Calculated properties

Within DFT-HSE06, the (01-12) surface plane of rhombohedral Zr7Cs3BCl20 in R-3c, no. 167 (outermost layer Cl, subsurface Cl, from the bulk band edges) is found to have a surface EA of 2.79 eV. Within r2SCAN+U, the (001) surface plane of monoclinic BaMnPO4F2 in P21/c, no. 14 (outermost layer O, subsurface O (out of BaPO), F, BaP (out of BaPO) and O, from the bulk band edges) is found to have a surface EA of 5.57 eV. The (101) surface plane of orthorhombic BaLaCuTe3 (barium lanthanum copper telluride) in Pnma, no. 62 (outermost layer Cu, subsurface Te and Te, from the bulk band edges) was studied in r2SCAN+rVV10, where its surface EA equals 4.26 eV. Within r2SCAN+rVV10, the (100) surface plane of orthorhombic V2O5 (vanadium oxide) in Pnma, no. 62 (outermost layer O, subsurface VO2, from the bulk band edges) is found to have a surface EA of 5.97 eV. In experiments on V2O5 (Pmmn), the surface electron affinity is 6.46 eV. The (100) surface of alpha-Hg3S2Cl2 in I213 (ending in Hg over 2 S, from the bulk band edges) was studied in r2SCAN+rVV10, where its surface EA equals 4.05 eV. The (110) surface of Gd3Al5O12 in Ia-3d (ending in half a plane of Al over O, from the bulk band edges) was studied in DFT-r2SCAN, where its surface EA equals 2.39 eV. Within r2SCAN+rVV10, the (011) surface of Ba4Si2Te5Se3 in P1 (ending in Ba over Te, from the bulk band edges) is found to have a surface EA of 2.37 eV. A (11-20) film of Cs2KI3 (about 10 Å thick ({110} on the underlying cubic axes), with Tl for the outermost Cs) was studied in DFT-PBEsol, where its EA equals 2.49 eV. Within DFT-HSE06, the (10-11) surface plane of rhombohedral VCu3Te3Se in R3m, no. 160 (outermost layer a half layer of Cu, subsurface 2 Te, from the bulk band edges) is found to have a surface EA of 3.35 eV. Within r2SCAN+rVV10, the (110) surface of Ba3ZrS5 in I4/mcm (ending in Ba2S2 over BaS2, from the bulk band edges) is found to have a surface EA of 2.82 eV. The (11-20) surface of Ca3MoO6 in R-3 (ending in CaO (out of CaO2) over 2 O, Ca, 2 O, 2 Mo, 2 O, Ca, 2 O, CaO2 and 2 Ca, from the bulk band edges) was studied in DFT-HSE06, where its surface EA equals 2.50 eV. The (100) surface plane of spinel Sc2ZnO4 (outermost layer a half layer of Zn, subsurface Sc2O4, from the bulk band edges) was studied in DFT-r2SCAN, where its surface EA equals 2.26 eV. The (010) surface plane of monoclinic Na2TlAs (sodium thallium arsenide) in P21/m, no. 11 (9.1 Å thick film) was studied in DFT (LDA), where its surface EA equals 2.95 eV. The (110) surface plane of foordite (Nb2SnO6) (outermost layer O, subsurface Sn, a half layer of O, Nb, 2 O and O, from the bulk band edges) was studied in DFT-HSE06, where its surface EA equals 3.51 eV. Within r2SCAN+U, the (100) surface plane of triclinic V2CoO6 (outermost layer 2 O, subsurface O, 2 V and 2 O, from the bulk band edges) is found to have a surface EA of 6.35 eV. Within DFT-HSE06, the (001) surface of RuSi2 in Cmce (ending in half a plane of Si over 2 Ru, from the bulk band edges) is found to have a surface EA of 3.29 eV. Within DFT-HSE06, the (001) surface plane of monoclinic Sn2Be2As3P in C2, no. 5 (outermost layer a half layer of As, subsurface Sn, from the bulk band edges) is found to have a surface EA of 3.57 eV. Within DFT-r2SCAN, the (01-12) surface plane of rhombohedral LaRhF6 (lanthanum rhodium fluoride) in R-3, no. 148 (outermost layer F, subsurface 2 F, from the bulk band edges) is found to have a surface EA of 3.85 eV. Within DFT-HSE06, the (110) surface of Pb5SSe4 in I4/m (13.6 Å film) is found to have a surface EA of 3.49 eV. The (110) surface of In2AsSb in Pmc21 (11.6 Å film) was studied in DFT-PBEsol, where its surface EA equals 4.13 eV. Within r2SCAN+rVV10, the (001) surface of In2SbP in I-42d (ending in half a plane of In over SbP, from the bulk band edges) is found to have a surface EA of 4.19 eV. The (100) surface plane of tetragonal Ba3GeO5 in P4/ncc, no. 130 (outermost layer Ba, subsurface O, from the bulk band edges) was studied in DFT-r2SCAN, where its surface EA equals -0.44 eV. Within DFT-r2SCAN, the (010) surface plane of monoclinic LiLa2OsO6 (lithium lanthanum osmium oxide) in P21/c, no. 14 (outermost layer O, subsurface O, from the bulk band edges) is found to have a surface EA of 3.80 eV. Within DFT-r2SCAN, the (001) surface plane of monoclinic CaLa2PtO6 (calcium lanthanum platinum oxide) in P21/c, no. 14 (outermost layer a half layer of La, subsurface O, from the bulk band edges) is found to have a surface EA of 0.68 eV.